r2SCAN+rVV10 gives Ru(0001) on a MoO3(100) substrate (remark: this method failed a lab check: a work of adhesion's change between two substrates) a work of separation of 1.31 J m-2, a W_ad (capped at 2γ_metal) of 1.31 J m-2 and an equilibrium wetting angle θ_eq of 126 degrees. hybrid DFT (HSE06) predicts that tetragonal Mn3O8Ta2 (space group I41/a, no. 88) has an ε_inf of 4.44, a refractive index of 2.11, a birefringence magnitude of 0.021, a R (below E_g) of 0.127 and an electronic part of the polarisability (α_el) of 19.9 Å³ per formula unit.